Formula  Symmetry  Method  Seebeck coefficient S of the undoped material at 600 K [uV/K]  Seebeck coefficient S of the undoped material at 900 K [uV/K]
Ge7Si25  P1  HSE06 with spin–orbit coupling  -1  11